- Nb2O6Ti in P4_2/mnm: r2SCAN+U volume of the conventional unit cell 204.3 Å³, number of formula units Z 2
- SrIrCd2 in Cm: PBEsol conventional cell volume (8 atoms) 198.8 Å³
- Bi4BrCl3O4 in Amm2: PBE+D3(BJ) conventional cell volume 461.7 Å³, number of formula units Z 2
- B2Ga2InP5 in R3m: r2SCAN unit cell volume (hexagonal axes, 30 atoms) 532.0 Å³, volume per atom 17.73 Å³
- InNi7O12 in Im-3: PBEsol (remark: doubtful) conventional cell volume (40 atoms) 354.3 Å³
- TlYO2 in R-3m: r2SCAN+rVV10 unit cell volume (hexagonal axes) 200.2 Å³, number of formula units Z 3
- MgZr2CN2 in P-3m1: r2SCAN cell volume (6 atoms) 72.30 Å³
- AuPtSr4 in P-1: MACE-MPA-0 (machine-learned potential) unit cell volume 249.0 Å³, number of atoms in the cell 6
- CdF6Rb2Zn in Fm-3m: MS2 unit cell volume 620.5 Å³, number of formula units Z 4
- In2GaSb3 in P3m1: SevenNet-l3i5 (machine-learned potential) cell volume V 206.8 Å³, number of atoms in the cell 6
- Al2CV3 in P4_132: PBE cell volume 297.1 Å³, number of formula units Z 4
- Co2FeSc in R-3m: revTPSS unit cell volume (hexagonal axes) 470.2 Å³, number of formula units Z 9, volume per atom 13.06 Å³